r2SCAN+U gives CaPd3V4O12 in R-3 a ρλ figure of merit along the worst transport axis of 917 ×10⁻¹⁶ Ω m² and a current spin polarisation P of 97 %. DFT-r2SCAN gives SrCuNb2O6F in I-4m2, No. 119 a principal component of the electric field gradient at the fluorine site of 3.31 ×10²¹ V/m² and a fluorine electric field gradient (EFG) asymmetry parameter of 0.00.